| Compound | Symmetry | Case | Theory | Remark | Lowest ω_opt(Γ) (< 0 if imaginary) [1/cm] |
|---|---|---|---|---|---|
| CdRh2In | Fm-3m | - | HSE06 hybrid DFT | - | 160.6 |
| Hf2Ir2BiSb | No. 115 | - | r2SCAN meta-GGA | - | 93.13 |
| beta-elemental tin | No. 141 | -2.4% uniaxial deformation along [100] | HSE06 hybrid DFT | - | 48.02 |
| ordered Sr0.5Ca0.5O2 | No. 13 | - | SevenNet-0 (machine-learned potential) | - | 94.93 |
| Ba2Sr2P2O | No. 139 | biaxially strained by -1% in the (001) plane | HSE06 hybrid DFT | - | 58.82 |
| TiMoSi | No. 129 | - | PET-OMat-S (machine-learned potential) | - | 139.3 |
| Ba2RuAlO6 | No. 225 | sheared by +4.5% between the [110] and [001] axes | DFT (PBEsol) | not the ground state | 127.6 |
| Zr2Co2Ag | No. 71 | biaxially strained by -1.5% in the (001) plane | DFT (PBEsol) | - | 109.8 |